compound  space group  theory  spectral width of the hyperbolic regime [eV]  average imaginary part of the interband relative permittivity (800–2500 nm)
SrPdZn₂  Cmcm  DFT-r2SCAN  0.00  38
Mg₂Ni₄Ga₃  Cmce  DFT-r2SCAN  0.00  49
Ti₄MoCu  P4/mmm  DFT-r2SCAN  0.00  40
BaSc₂Pt₉  R-3m  DFT-r2SCAN  0.00  48
Ti₃Mn₃Ge₂Si  P-62m  DFT-r2SCAN  0.00  33
La₂RhPd₃Si₄  P-4m2  DFT-r2SCAN  0.00  33
Y3Ir8Zn  R3m  DFT-r2SCAN  0.00  59
Zr₂NiN  Cmcm  DFT-r2SCAN  0.00  30
Zr₂TiAg₂  Cmmm  DFT-r2SCAN  0.00  41
Sc₆CuP₂  P-62m  DFT-r2SCAN  0.00  23
MnPt₅As  P4/mmm  DFT-r2SCAN  0.00  32
BaCu₃  P6₃/mmc  DFT-r2SCAN  0.00  39
Nb₆Mo₅Cu  Immm  DFT-r2SCAN  0.00  71
Ba2MgAg3  Fmmm  DFT-r2SCAN  0.00  25